{"compound": "MgIrAs₂Se₆", "space_group": "Pca2₁, orthorhombic", "method": "r2SCAN+rVV10", "volume of the conventional unit cell (80 atoms) [Å³]": 1715, "volume per atom [Å³]": 21.44}
{"compound": "SiSbI", "space_group": "P3m1, trigonal", "method": "rev-vdW-DF2", "volume of the conventional unit cell [Å³]": 86.36, "number of atoms in the cell": 3}
{"compound": "CsLiHgF₆", "space_group": "P312, trigonal", "method": "r2SCAN+D3(BJ)-ATM", "volume of the conventional unit cell [Å³]": 165.7, "number of formula units Z": 1}
{"compound": "BeCd3S4", "space_group": "I-42m", "method": "r2SCAN+SOC", "volume of the conventional unit cell (Z = 2) [Å³]": 352.6}
{"compound": "rhombohedral germanium(II) selenide", "method": "r2SCAN+rVV10", "volume of the conventional unit cell (hexagonal axes, Z = 3) [Å³]": 137.6, "volume per atom [Å³]": 22.93}
{"compound": "H2HgF4", "space_group": "C2/m", "method": "rVV10", "volume of the conventional unit cell [Å³]": 166.9, "number of formula units Z": 2}
{"compound": "Eu2CrSnO6", "space_group": "Fm-3m", "method": "r2SCAN+U", "volume of the conventional unit cell [Å³]": 492.0, "number of atoms in the cell": 40}
{"compound": "Ag₈Ru₈O₂₇", "space_group": "P1, triclinic", "method": "r²SCAN", "volume of the conventional unit cell [Å³]": 504.8, "number of formula units Z": 1}